Computed values

| Crystal | System | Method | Remark | Result |
|---|---|---|---|---|
| In40O60 glass | N-for-O substitution | HSE | this method failed its lab check; a learned potential made the glass | standard deviation of the (0/-1) charge transition level above the VBM across sites 0.29 eV |
| Al42.86N14.29O42.86 glass | F-for-N substitution | HSE | this method failed its lab check in oxides; a learned potential made the glass | standard deviation of the (+2/+1) charge transition level above the VBM across sites 0.39 eV; standard deviation of the (+1/0) charge transition level above the VBM across sites 0.35 eV; standard deviation of the (+2/0) charge transition level above the VBM across sites 0.35 eV |
| Hf18.18N18.18O45.45Si18.18 glass | B-for-Si substitution | HSE | this method failed its lab check in oxides; a learned potential made the glass | standard deviation of the (0/-1) charge transition level above the VBM across sites 0.32 eV |
| amorphous TiO2 | Cd on Ti's site | HSE | this method failed its lab check; a learned potential made the glass; the carrier often lies away from the defect | standard deviation of the (0/-1) charge transition level above the VBM across sites 0.09 eV; standard deviation of the (-1/-2) charge transition level above the VBM across sites 0.24 eV |
| O66.67Si33.33 glass | Mg-for-Si substitution | HSE | this method failed its lab check; a learned potential made the glass; HSE06 spreads holes too much in silica | standard deviation of the (0/-1) charge transition level above the VBM across sites 0.33 eV; standard deviation of the (-1/-2) charge transition level above the VBM across sites 0.36 eV |
| Hf18.18La18.18O63.64 glass | missing O atom | HSE | this method failed its lab check; a learned potential made the glass | standard deviation of the (+2/+1) charge transition level above the VBM across sites 0.25 eV; standard deviation of the (+1/0) charge transition level above the VBM across sites 0.30 eV; standard deviation of the (0/-1) charge transition level above the VBM across sites 0.20 eV; standard deviation of the (-1/-2) charge transition level above the VBM across sites 0.33 eV; standard deviation of the (0/-2) charge transition level above the VBM across sites 0.24 eV |